Simulation summary

| Formula | Space group | Functional | Remark | Result |
|---|---|---|---|---|
| Ba4Mn3AmO12 | R-3m, #166 | r2SCAN+U | - | net magnetic moment per formula unit 0.00 μB |
| pyrophanite (manganese metatitanate) | - | BEEF-vdW | in its own antiferromagnetic order | net magnetic moment 0.00 μB/formula unit |
| K2FeF5 | P4/mmm, #123 | LDA+U | - | net moment 0.00 μB/formula unit |
| Ga2TiO2 | C2221, #20 | DFT-r2SCAN | the magnetic order is undecided | net magnetic moment 0.13 μB per formula unit |
| Sr7Ge2Te2S7 | P3m1, #156 | DFT-r2SCAN | - | magnetic moment per formula unit 0.00 μB |
| HgIn2Se4 | Fd-3m | r2SCAN+rVV10 | - | net magnetic moment per formula unit 0.00 μB |
| Cu2OF2 | C2/c, #15 | DFT-r2SCAN | - | net moment 0.00 μB/formula unit |
| Al2Se3 (dialuminum triselenide) | Cc, #9 | DFT-PBE | - | total magnetic moment per formula unit 0.00 μB |
| MnTiF6 (manganese fluorotitanate) | P-1, #2 | HLE16 | - | magnetic moment 0.00 μB per formula unit |
| Sc3CoPt2 | P4/mmm, #123 | HISS | another spin order may be lower | net moment 0.77 μB per formula unit |
| V5Mn4Fe2 | R-3m, #166 | DFT-r2SCAN | - | total spin moment 4.30 μB per formula unit |
| Cr2Ti4TaNbN8 | C2/m | DFT-PBEsol | another spin order may be lower | net magnetic moment 2.79 μB per formula unit |
| CdCl2-type cadmium dibromide | - | HSE06+D3 | - | net moment 0.00 μB/formula unit |
| TiSnNbO6 | P-31c | r2SCAN+U | - | magnetic moment 0.00 μB/formula unit |
| CaCrAs2O7 | P21/c, #14 | r2SCAN+U | - | magnetic moment 0.00 μB per formula unit |
| Sc2IrGa | Fm-3m, #225 | DFT-r2SCAN | - | net magnetic moment per formula unit 0.00 μB |
| LaCePd6 | P4/mmm, #123 | DFT-r2SCAN | - | total magnetic moment 0.00 μB/formula unit |
| TlOF (thallium(III) oxide fluoride) | Pmmn, #59 | r2SCAN+rVV10 | - | total spin moment 0.00 μB/formula unit |
| FePd3 | P4/mmm | DFT-r2SCAN | not the ground state | magnetic moment per formula unit 4.07 μB |
| Fe2CoNi | R3m, #160 | DFT-r2SCAN | another spin order may be lower | total spin moment per formula unit 8.11 μB |
| NaV2O4 | C2/c, #15 | optB88-vdW | - | total magnetic moment per formula unit 0.00 μB |
| U2O5 (uranium(V) oxide) | Pbam, #55 | r2SCAN+rVV10 | - | magnetic moment per formula unit 0.00 μB |
| FeBe2P2 | P-3m1, #164 | DFT-PBE | - | magnetic moment 0.00 μB per formula unit |
| Hf15PtGe16 | Cm | DFT-r2SCAN | - | magnetic moment 0.00 μB per formula unit |